{"compound": "orthorhombic InGaAlSb3", "space_group": "Imm2", "method": "PET-OMat-S (machine-learned potential)", "conventional cell volume (12 atoms) [Å³]": 386.2, "volume per atom [Å³]": 32.18}